Simulation summary

Calculations on ordered CaCuCrTe$_{0.5}$S$_{2.5}$ [Pm, No. 6] with r2SCAN meta-GGA yield a conventional cell volume of 233.1 Å³ and a number of atoms in the cell of 12.
Calculations on luzonite Cu$_3$AsS$_4$ with MACE-MPA-0 (machine-learned potential) yield a conventional cell volume of 297.1 Å³ and a number of atoms in the cell of 16.
Calculations on ZrNi3Zn2 [P-3m1] with MACE-MPA-0 (machine-learned potential) yield a conventional cell volume of 163.5 Å³ and a number of formula units Z of 2.
With MACE-MPA-0 (machine-learned potential), we obtain for LiSr4TaNb2O12 [I4/mmm] a conventional cell volume of 540.0 Å³, a number of atoms in the cell of 40 and a volume per atom of 13.50 Å³.